| Compound | Space group | Theory | Remark | Result |
|---|---|---|---|---|
| TiWO4 | Cmmm | CHGNet 0.3.0 (machine-learned potential) | doubtful: it relaxed to a cell whose proportions differ from the given one's by over 8% | volume of the unit cell 138.5 Å³; number of atoms in the cell 12; volume per atom 11.54 Å³ |
| InB2AlP4 | Amm2, orthorhombic | GGA-PBEsol | - | volume of the unit cell 530.8 Å³; number of atoms in the cell 32 |
| Ag2CdSnTe4 | I-42m, tetragonal | LDA | - | volume of the conventional unit cell 507.3 Å³; number of formula units Z 2 |
| BaZnIn3 | I4mm, tetragonal | r2SCAN+SOC | - | unit-cell volume (Z = 2) 273.9 Å³ |
| HfTaVC2 | C2, monoclinic | PET-MAD-S 1.6 (machine-learned potential) | - | cell volume V 128.9 Å³; number of formula units Z 2 |
| ScCoNiAl | F-43m | r²SCAN | - | cell volume V 217.6 Å³; number of formula units Z 4 |
| Ba2BiNbO6 | R-3, rhombohedral | r²SCAN | - | cell volume V (hexagonal axes, 30 atoms) 473.4 Å³; volume per atom 15.78 Å³ |
| In3SbS2 | Fmmm, orthorhombic | r²SCAN | - | unit cell volume (24 atoms) 589.8 Å³ |
| PbAlGeH | P3m1, trigonal | GGA-PBEsol | - | unit cell volume 73.27 Å³; number of formula units Z 1 |
| ErPdGa5 | P4/mmm, tetragonal | r²SCAN | - | unit cell volume 126.5 Å³; number of formula units Z 1 |
| SrMgCu2Hg2 | P-3m1, trigonal | r2SCAN-L | - | unit cell volume 131.9 Å³; number of atoms in the cell 6 |
| Ba2SnBi2 | C2/m, monoclinic | r²SCAN | - | unit-cell volume (20 atoms) 801.4 Å³; volume per atom 40.07 Å³ |
| CaPb4S5 | Immm, orthorhombic | r2SCAN+rVV10 | - | conventional cell volume (Z = 2) 512.7 Å³ |
| Be3La2AsP3 | P-6m2, hexagonal | GGA-PBE | - | cell volume 204.5 Å³; number of formula units Z 1 |
| stannite Cu2HgSiTe4 | I-42m | r2SCAN+D3(BJ) | - | unit cell volume 440.0 Å³; number of formula units Z 2 |
| Pd5Cu10Sn3 | I4mm | r²SCAN | - | cell volume (Z = 2) 515.9 Å³; volume per atom 14.33 Å³ |
| AlSb | F-43m | GGA-PBE | - | cell volume V (8 atoms) 242.1 Å³ |
| Cd2SSe | P-6m2, hexagonal | GGA-PBEsol | - | unit cell volume 85.56 Å³; number of formula units Z 1 |
| GaPO4 | I-4, tetragonal | GGA-PBEsol | - | volume of the unit cell 180.8 Å³; number of atoms in the cell 12 |
| SrMn2As2 | P-3m1, trigonal | GGA-PBEsol | - | volume of the conventional unit cell 105.2 Å³; number of atoms in the cell 5 |
| Ta5V | P4/mmm | HISS | - | unit-cell volume (Z = 1) 104.1 Å³ |
| HgZnS2 | P3m1 | PBEsol+U | - | unit-cell volume 89.21 Å³; number of atoms in the cell 4; volume per atom 22.30 Å³ |
| C15 PuNi2 | Fd-3m, cubic | HSE | doubtful | cell volume 370.6 Å³; number of atoms in the cell 24 |
| tetragonal BaSnF4 | - | HSE | - | unit cell volume (12 atoms) 220.9 Å³ |
| MgO | R3m, rhombohedral | SevenNet-l3i5 (machine-learned potential) | - | unit cell volume (hexagonal axes) 221.0 Å³; number of atoms in the cell 18 |
| Ta4ReWMnCr | Pmm2 | r²SCAN | - | cell volume (Z = 3) 372.2 Å³; volume per atom 15.51 Å³ |
| Pb2ZnSSe2 | Imm2, orthorhombic | HSEsol+SOC | - | unit cell volume 286.7 Å³; number of atoms in the cell 12 |
| TiMn2 | I4/mmm, tetragonal | r²SCAN | - | cell volume V 87.60 Å³; number of formula units Z 2 |
| Ta3Co5B2 | P4/mbm, tetragonal | r²SCAN | - | cell volume 230.2 Å³; number of formula units Z 2 |
| Cs2Zn2AsP | C2/m, monoclinic | MACE-MPA-0 (machine-learned potential) | - | cell volume V 739.3 Å³; number of formula units Z 4; volume per atom 30.80 Å³ |
| Fe2CoNi | P4/mmm | GGA-PBE | - | unit cell volume 45.99 Å³; number of formula units Z 1 |
| Ti2NiB2 | P4/mbm, tetragonal | rMS-RPBEl | - | volume of the unit cell (10 atoms) 104.6 Å³ |